Simulation summary

Crystal & Space group & Functional & Result \\
\hline
orthorhombic FeGeS2 & Pbcm & r2SCAN+rVV10 & cell volume 291.7 Å³; number of formula units Z 4 \\
BiPO4 & I41/amd & r²SCAN & cell volume (24 atoms) 313.9 Å³ \\
monoclinic Bi4SOSe2Cl4 & Cm & rVV10 & cell volume (Z = 2) 659.2 Å³ \\
triclinic cesium cobalt iron oxide (Cs3Co2Fe2O8) & P1 & r2SCAN+U & cell volume 286.6 Å³; number of formula units Z 1 \\
monoclinic magnesium zinc iodide (MgZnI4) & P2/m & PET-OMAD-S+D3(BJ) (machine-learned potential) & cell volume (6 atoms) 179.0 Å³ \\
monoclinic WScMgNaO6 & P21 & r²SCAN & cell volume (Z = 2) 215.8 Å³; volume per atom 10.79 Å³ \\
tetragonal Ba-Sr-Ca-Bi compound Ba4Sr3CaBi4 & I-42m & HSE06 & cell volume 1014 Å³; number of formula units Z 2; volume per atom 42.24 Å³ \\
orthorhombic Pt-Pd-Al compound PtPd2Al & Fmmm & HISS & cell volume 465.0 Å³; number of atoms in the cell 32 \\
monoclinic Bi3SbSe3Te3 & Pm & r2SCAN+rVV10 & cell volume 314.1 Å³; number of atoms in the cell 10; volume per atom 31.41 Å³ \\
monoclinic lithium hafnium vanadium oxide (Li2HfV2O5) & C2/m & r²SCAN & cell volume 382.8 Å³; number of atoms in the cell 40 \\
alpha-W2C & P-3m1 & r²SCAN & cell volume 37.46 Å³; number of formula units Z 1; volume per atom 12.49 Å³ \\
tetragonal calcium nickel silicide (CaNi2Si2) & I4/mmm & LDA & cell volume (10 atoms) 145.1 Å³ \\